Simulation summary

| Compound | Symmetry | Theory | Result |
|---|---|---|---|
| Ga2 Se2 Te1 | R3m | rev-vdW-DF2 | volume of the unit cell (hexagonal axes) 356.2 Å³; number of formula units Z 3 |
| Al7 Cr1 O48 Ta16 | Cmmm | r²SCAN | volume of the unit cell (144 atoms) 1549 Å³ |
| Y4S4TeSe | C2/m | HSE06 | volume of the unit cell 578.2 Å³; number of formula units Z 2; volume per atom 28.91 Å³ |
| CaCu5-type SrCu₅ | P6/mmm | GGA-PBEsol | volume of the unit cell (Z = 1) 92.32 Å³ |
| B1 C2 Lu2 | I4/mmm | GGA-PBEsol | volume of the unit cell 128.7 Å³; number of formula units Z 2; volume per atom 12.87 Å³ |
| Mg2In2O5 | R3m | PET-MAD-S 1.6 (machine-learned potential) | volume of the unit cell (hexagonal axes, Z = 3) 349.0 Å³ |
| Ga5 P4 Sb1 | Cm | HSE06 | volume of the unit cell 437.6 Å³; number of formula units Z 2 |
| Ge1 Si1 | Cm | optB88-vdW | volume of the unit cell 262.7 Å³; number of formula units Z 6 |
| MgPd2 | Fd-3m | MACE-MPA-0 (machine-learned potential) | volume of the unit cell (24 atoms) 414.6 Å³ |
| PbMg2O4 | Pbam | r²SCAN | volume of the unit cell 167.6 Å³; number of atoms in the cell 14; volume per atom 11.97 Å³ |
| thulium sesquioxide (Tm₂O₃) | R3̄c | r²SCAN | volume of the unit cell (hexagonal axes) 410.4 Å³; number of formula units Z 6 |
| Cu1 Ir1 | Pm3̄m | PET-OMat-S (machine-learned potential) | volume of the unit cell (2 atoms) 26.34 Å³ |
| Ta3TiC4 | Pm-3m | GGA-PBEsol | volume of the unit cell (Z = 1) 85.83 Å³ |
| Na1 S2 Tb1 | Fd3̄m | r²SCAN | volume of the unit cell 1456 Å³; number of formula units Z 16; volume per atom 22.75 Å³ |
| tungsten monophosphide (WP) | P6̄m2 | revTPSS | volume of the unit cell 28.62 Å³; number of formula units Z 1 |
| Cd2 Se1 Te1 | P4̄m2 | PW91 | volume of the unit cell 130.0 Å³; number of formula units Z 1; volume per atom 32.50 Å³ |
| Au2 Ca1 Hf1 | P4/mmm | HSE06 | volume of the unit cell 87.66 Å³; number of atoms in the cell 4 |
| Se1 Sr4 Te3 | Cmmm | WC | volume of the unit cell 553.1 Å³; number of formula units Z 2 |
| Fe2 O5 Y1 | P1̄ | r2SCAN+U | volume of the unit cell 186.4 Å³; number of atoms in the cell 16; volume per atom 11.65 Å³ |
| S1 Se1 Te2 W2 | P3m1 | r2SCAN+rVV10 | volume of the unit cell 134.2 Å³; number of formula units Z 1 |
| Al1 Cu1 Mg2 Te4 | I4̄2m | r2SCAN+rVV10 | volume of the unit cell (Z = 2) 481.6 Å³ |
| Cu1 Mg1 Na4 | I422 | WC | volume of the unit cell (Z = 2) 330.4 Å³ |
| LiDyS2 | P-3m1 | r2SCAN+rVV10 | volume of the unit cell (4 atoms) 81.72 Å³; volume per atom 20.43 Å³ |
| Nb1 O8 Ta1 Y2 | P2 | GGA-PBE | volume of the unit cell 150.2 Å³; number of formula units Z 1 |